Computed values

Crystal & Space group & Theory & Result \\
\hline
monoclinic WCoMg2O6 & P2_1/c & r2SCAN+U & VB1–VB2 splitting in the spin channel of the VBM 0.00 eV \\
orthorhombic MnCr2O4 (manganese(II) chromite) & Pnma & r2SCAN+U & VB1–VB2 splitting in the spin channel of the VBM 0.00 eV \\
cubic InAuGdLi & F-43m & r2SCAN & VB1–VB2 splitting in the spin channel of the VBM 0.38 eV \\
La2NiO3F2 & Cccm & r2SCAN+U & VB1–VB2 splitting in the spin channel of the VBM 0.63 eV \\
Fe4O(PO4)2 & P21/c & r2SCAN+U & VB1–VB2 splitting in the spin channel of the VBM 0.00 eV; energy separation between the spin-up and spin-down valence-band maxima 0.43 eV \\
Sr5AgO6 & C2/m & r2SCAN & VB1–VB2 splitting in the spin channel of the VBM 0.13 eV \\
monoclinic IrY3O7 & P2_1/m & r2SCAN & VB1–VB2 splitting in the spin channel of the VBM 0.00 eV \\
CrVAsO6 & P42nm & r2SCAN+U & VB1–VB2 splitting in the spin channel of the VBM 0.36 eV \\
monoclinic MnTlFrCl4 & P2_1/m & r2SCAN+U+rVV10 & VB1–VB2 splitting in the spin channel of the VBM 0.08 eV \\
monoclinic SnNiLa2O6 & P2_1/c & r2SCAN+U & VB1–VB2 splitting in the spin channel of the VBM 0.05 eV \\
BiCrPoO6 & P-31c & r2SCAN & VB1–VB2 splitting in the spin channel of the VBM 0.01 eV \\
rhombohedral Pu3Na4AsS8 & R-3m & r2SCAN & VB1–VB2 splitting in the spin channel of the VBM 0.00 eV; energy separation between the spin-up and spin-down valence-band maxima 1.43 eV \\
orthorhombic TcSrO3 & Imma & r2SCAN & VB1–VB2 splitting in the spin channel of the VBM 0.01 eV \\
FeCmO3 & Pnma & r2SCAN+U & VB1–VB2 splitting in the spin channel of the VBM 0.00 eV \\
monoclinic V2TiNa2O6 & C2/m & r2SCAN+U & VB1–VB2 splitting in the spin channel of the VBM 0.13 eV \\
monoclinic C32H22CuF2N6S4 & C2/m & r2SCAN+rVV10 & VB1–VB2 splitting in the spin channel of the VBM 0.23 eV; energy separation between the spin-up and spin-down valence-band maxima 0.16 eV \\
monoclinic UBi2Cs2Se6 & C2/m & r2SCAN+rVV10 & VB1–VB2 splitting in the spin channel of the VBM 0.00 eV \\
tetragonal MnAc2BaS5 & I4/mcm & r2SCAN+rVV10 & VB1–VB2 splitting in the spin channel of the VBM 0.00 eV \\
Li3CoFeO5 & C2/m & r2SCAN+U & VB1–VB2 splitting in the spin channel of the VBM 0.05 eV \\
rhombohedral SnMnRb2I6 & R-3 & r2SCAN+U+rVV10 & VB1–VB2 splitting in the spin channel of the VBM 0.17 eV \\
Ag2CuFeO4 & P2/m & r2SCAN+U & VB1–VB2 splitting in the spin channel of the VBM 0.10 eV \\
trigonal AuNiAgF6 & P-31c & r2SCAN+U & VB1–VB2 splitting in the spin channel of the VBM 0.00 eV \\
tetragonal ReCs2I2Cl4 & I4/mmm & r2SCAN+rVV10 & VB1–VB2 splitting in the spin channel of the VBM 0.00 eV \\
triclinic C18H28CuF2N4O6 & P-1 & r2SCAN+rVV10 & VB1–VB2 splitting in the spin channel of the VBM 0.99 eV; energy separation between the spin-up and spin-down valence-band maxima 0.44 eV \\